Computed values

Ta2NbVS8 (Pmm2, orthorhombic) / PBEsol+DMFT / Sommerfeld parameter γ: 40.03 mJ/(mol K²)
BiAuO(SO4) (P21/c) / PET-MAD, harmonic, at constant volume, on a structure that the potential relaxed and DFT didn't / harmonic phonon heat capacity at 298 K calculated with a machine-learned potential: 144.0 J/(mol K)